Calculated properties

PdRuF6 (space group R-3) | r2SCAN and HSE06 | strongest infrared line wavenumber 545 1/cm | integrated intensity of the strongest infrared absorption band 1498 km/mol | total IR intensity 2690 km/mol | wavenumber of the highest-lying longitudinal polar phonon 663 1/cm
Pd9CuBi2 (space group P4/mmm) | r²SCAN | Drude plasma energy ħΩ_p 2.66 eV | square root of the mean-square Fermi velocity 2.48 ×10⁵ m/s | ρ_0 × λ 20.5 ×10⁻¹⁶ Ω m² | lowest free-carrier plasma energy 2.63 eV | plasma frequency along the direction where it is highest 2.71 eV | ρλ product along the best axis 17.9 ×10⁻¹⁶ Ω m²
RbCoF6 (space group R-3m) | GGA-PBEsol | E_f -1.89 eV atom⁻¹
CaCu2As2 (space group P-3m1), fixed CaMn2As2 cell | HSE | lowest optical-branch frequency at the BZ center (negative for an imaginary mode) 13.88 1/cm
Ag2TiF6 (space group P42/mnm), holes | r2SCAN+SOC (remark: The holes are so heavy that they may hop rather than move in bands, which the calculation assumes) | thermopower at 900 K for a doping level of 1e+18 cm⁻³ 890 μV/K | thermopower at 900 K for a doping level of 1e+19 cm⁻³ 692 μV/K | thermopower at 900 K for a doping level of 1e+20 cm⁻³ 494 μV/K | thermopower at 900 K for a doping level of 1e+21 cm⁻³ 295 μV/K
Ba2ZnSb2 (space group Ibam) | r²SCAN | largest principal value of the r2SCAN BTE lattice thermal conductivity tensor at 300 K 1.69 W m⁻¹ K⁻¹
LaPtAl (space group Pnma) | GGA-PBEsol | electronic DOS in a window of about ±0.4 eV centered on the Fermi energy 0.561 states/eV per atom
FeSbSe (100) surface (space group P21/c), 11.3 Å thin film | r2SCAN+rVV10 (remark: doubtful: it includes the strain energy of another functional's geometry) | γ_surf 1.27 J/m^2